DFT results

Ga5P3Se3 (Pmm2), carriers: holes / HSE06 with spin-orbit coupling where it matters, at 300 K / m*$_{DOS}$,h (HSE06) 1.53 mₑ
ordered Mg$_{0.25}$Zn$_{0.75}$Se (I-42m) / HSE06 with spin-orbit coupling where it matters, at 300 K / m*$_{DOS}$,h (HSE06) 1.20 mₑ